Compound  Space group  Functional  Result
MgRh3B (magnesium rhodium boride)  Amm2, #38  MACE-MPA-0 (machine-learned potential)  cell volume V (Z = 2) 135.7 Å³
SrCO3  C2/c, #15  r²SCAN  cell volume V (Z = 12) 765.0 Å³
Ba3CmSe7  Imm2, #44  r²SCAN+rVV10  cell volume V (22 atoms) 685.5 Å³
Sr-Mg-Sc-Pt compound SrMgScPt2  F222, #22  HSE  cell volume V 450.4 Å³; number of atoms in the cell 20
Cs2In6Ge3Te14  P-3m1, #164  r²SCAN+rVV10  cell volume V 941.2 Å³; number of formula units Z 1
Li2MgHgSb2  P-4m2  PET-OMAD-S (machine-learned potential)  cell volume V 144.7 Å³; number of atoms in the cell 6
CaFe2SiC  Cmcm  r²SCAN  cell volume V 270.8 Å³; number of atoms in the cell 20
La2Se2HF  P-6m2, #187  BLYP  cell volume V 131.8 Å³; number of atoms in the cell 6